First-principles data

Crystal	Space group	Theory	Result
In$_4$SeS$_5$	Pmmn	r2SCAN+rVV10	cell volume 486.2 Å³; number of formula units Z 2
Cu$_2$In$_3$	C2/m	GGA-PBEsol	volume of the conventional unit cell (10 atoms) 189.4 Å³
TiMoRuCo	Pmmm	GGA-PBE	unit cell volume (4 atoms) 55.92 Å³; volume per atom 13.98 Å³
CuVO$_4$	Imma	r2SCAN+U	conventional cell volume (Z = 4) 260.9 Å³; volume per atom 10.87 Å³
Co$_2$AlGe	P4/mmm	r²SCAN	volume of the unit cell (4 atoms) 46.16 Å³
Co$_2$Ni$_4$B	P4/mbm	r²SCAN	unit cell volume (Z = 4) 277.2 Å³
Ba$_2$BiTaO$_6$	C2/m	HSE06	unit-cell volume 313.6 Å³; number of atoms in the cell 20
BaCdPt2Ga	I-4m2	OFR2	conventional cell volume 221.0 Å³; number of formula units Z 2
cubic SZO	Pm-3m	SCAN	unit cell volume 71.18 Å³; number of formula units Z 1
VReSe$_4$	P-6m2	PBE+D3(BJ)	unit cell volume 114.0 Å³; number of formula units Z 1
Pt$_3$Zn$_3$Sn$_2$	Pmm2	GGA-PBEsol	cell volume V 135.3 Å³; number of atoms in the cell 8; volume per atom 16.91 Å³
HfVMoC$_2$	R3m	GGA-PBE	cell volume V (hexagonal axes) 182.3 Å³; number of formula units Z 3
TlPrP$_2$S$_7$	P2$_1$/c	r2SCAN+rVV10	volume of the conventional unit cell (Z = 4) 1074 Å³; volume per atom 24.42 Å³
FeGeSi	Cmce	r²SCAN	unit cell volume (48 atoms) 631.7 Å³
Ag$_3$GeS$_4$	I-42m	LDA	volume of the unit cell 336.0 Å³; number of atoms in the cell 16
TiV$_4$Si$_3$	I4/mcm	revTPSS	unit cell volume (Z = 4) 417.9 Å³
InGaAlAs3	P3m1	LDA	volume of the conventional unit cell 143.9 Å³; number of formula units Z 1
YAuZn$_4$	P-6m2	r²SCAN	volume of the conventional unit cell (Z = 1) 103.6 Å³
Li4Ni3Fe4O11	C2/m	r2SCAN+U	unit-cell volume (Z = 2) 393.4 Å³; volume per atom 8.940 Å³
KBa$_2$TaO$_5$	Immm	GGA-PBEsol	volume of the unit cell (Z = 2) 310.0 Å³
Lu6Hf3N10	C2/m	r²SCAN	unit cell volume (38 atoms) 506.9 Å³; volume per atom 13.34 Å³
AuGa$_2$	Ibam	HSE06	unit cell volume 215.9 Å³; number of atoms in the cell 12; volume per atom 17.99 Å³
Ca$_2$Au$_4$Zn$_5$	Fmmm	r²SCAN	unit cell volume 849.2 Å³; number of atoms in the cell 44
InNa3O2	Pmmm	GGA-PBE	unit cell volume 108.9 Å³; number of formula units Z 1
NaNbS$_6$	Cc	r2SCAN+rVV10	unit cell volume (32 atoms) 667.8 Å³
CoMnN2	R3m	r²SCAN	unit cell volume (hexagonal axes, Z = 3) 123.0 Å³; volume per atom 10.25 Å³
Ba3Ir4Ge4	I-43m	r²SCAN	volume of the unit cell 486.4 Å³; number of formula units Z 2; volume per atom 22.11 Å³
Si$_3$F$_{10}$	Cm	r2SCAN+D4	volume of the unit cell 384.8 Å³; number of atoms in the cell 26
Ag$_4$SbSe$_5$	I4/m	r²SCAN	cell volume V (Z = 2) 434.6 Å³
Ti$_2$Nb$_5$	R-3m	BEEF-vdW	unit cell volume (hexagonal axes) 375.3 Å³; number of formula units Z 3; volume per atom 17.87 Å³
W$_2$GeSi$_3$	Amm2	GGA-PBE	volume of the unit cell 169.6 Å³; number of formula units Z 2; volume per atom 14.13 Å³
Ga$_{17}$Al$_{12}$	I-43m	r²SCAN	cell volume (Z = 2) 1003 Å³